When Sc2TiGaN (P4/mmm) is calculated with r2SCAN, the d ln μ/d ln V of the magnetic moment μ is 2.38 and the bulk modulus of elasticity is 128 GPa.

When Sr6NiRu2O12 (C2/m) is calculated with r2SCAN+U, the computed electronic band gap is 1.29 eV.

We ran HSE06 on KAsS₂ (#148) and found that its computed electronic band gap is 2.61 eV.

We ran r2SCAN on NiRhIr (#12) and found that its Ni magnetic moment is 0.61 μB, its Rh magnetic moment is 0.31 μB and its Ir magnetic moment is 0.16 μB.

When Ca6Se3S2 (C2/m) is calculated with HSE06, the computed smallest direct gap is 0.980 eV.

When Sr₃HfGe₂O₉ (#164) is calculated with r2SCAN, the O 2p electron count per atom (filled states) is 5.1 and the centre of gravity of the occupied O 2p states with respect to the top of the valence band is -2.30 eV.

We ran r2SCAN on Na₃LiWO₅ (#2) (at T = 300 K) and found that its median mean free path of heat-carrying phonons is 19 nm, its median speed of heat-carrying phonons is 2.9 km/s and its median τph (heat carriers) is 6.4 ps.

We ran r2SCAN on La₂Au₄Ga₃Sn (#115) and found that its C11 is 141 GPa, its C12 is 56.9 GPa, its C13 is 86.0 GPa, its C33 is 132 GPa, its C44 is 38.6 GPa and its C66 is 28.8 GPa.

We ran PBEsol+DMFT at 600 K with a fixed double counting on Co₆RhPt (#225) (double counting: fixed, bands: pbesol, kelvin: 600) and found that its magnetic-ion character at the poorer band edge in DMFT, set to 0 if gapless or if a wide band determines the gap is 0.00 %.

We ran r2SCAN on Pt2Cu3Zn8 (C2/m) and found that its Fermi-level density of states is 0.29 per eV per atom.

We ran r2SCAN on Ti₂Pd₂GaBi (#122) (at T = 300 K) and found that its lattice thermal conductivity is 8.1 W/mK, its kL (no isotope scattering) is 8.2 W/mK, its polycrystalline lattice thermal conductivity (100 nm grain size) is 3.5 W/mK, its lattice thermal diffusivity (D_lat) is 4.0 mm²/s, its heat capacity at constant volume (Cv) is 2.04 MJ/(m³ K) and its heat-capacity-weighted relative anharmonic linewidth (% of phonon frequency) is 0.74.

When Rb_Na in RbNa₂BO₃ (#59) (at the chemical potential limit most favorable to the defect) is calculated with r2SCAN with HSE06 band edges, the ΔEf(q = -1) with the Fermi energy at the VBM is 6.66 eV.